Computed values

| compound | symmetry | system | functional | lowest optical phonon at the zone centre (negative if imaginary) [cm⁻¹] |
|---|---|---|---|---|
| ordered In0.4Al0.6P | No. 119 | under 3 GPa | LDA | 54.55 |